First-principles data

B1WC predicts that Se3S in C2 (ordered, space group C2, 50% unlike pairs) (remark: doubtful: it includes the strain energy of another functional's geometry) has a ΔE vs. P1 order of -6.995 meV per atom.